r2SCAN+rVV10 run on C8H9IO2 [Cmc21] finished: elastic stiffness constant C11 = 16.9 GPa, elastic stiffness constant C12 = 8.5 GPa, elastic stiffness constant C13 = 7.6 GPa, elastic stiffness constant C22 = 15.7 GPa, elastic stiffness constant C23 = 9.9 GPa, elastic stiffness constant C33 = 16.0 GPa
r2SCAN run on hexagonal In₄Mg₆Ba [P6̄m2, No. 187] finished: lightness (L*) = 87, a* coordinate in CIELAB color space = 1, b* coordinate in CIELAB colour space = -1, CIELAB chroma C* = 2
HSE06 run on cubic GaRhRuSi [F4̄3m, No. 216] finished: calculated band gap = 0.00 eV
r2SCAN run on tetragonal SnZnMg₂ [P4/mmm, No. 123] finished: average QTAIM atomic volume of Mg = 7.2 Å^3, average QTAIM atomic volume of Zn = 27.0 Å^3, average QTAIM atomic volume of Sn = 39.4 Å^3